Simulation summary

We ran GGA-PBE on hexagonal ErPdIn in No. 189 (remark: 4f moments left out) and found that its magnetic moment per atom is 0.00 μ_B/atom.